Simulation summary

When the oxygen vacancy ($\mathrm{V_{O}}$) in tetragonal As$_2$O$_5$ (8b site (0.16, 0.26, 0.77), in equilibrium with the compound's decomposition products) is calculated with r2SCAN with HSE06 band edges (remark: further charges may be stable), the midgap formation energy is 0.61 eV.
We ran r2SCAN+rVV10 with HSE06 band edges on a nitrogen dopant on a tellurium site ($\mathrm{N_{Te}}$) in SnMgCu$_2$Te$_4$ (space group I-42m) (under the most favorable growth conditions for the defect) and found that its midgap formation energy is 2.64 eV.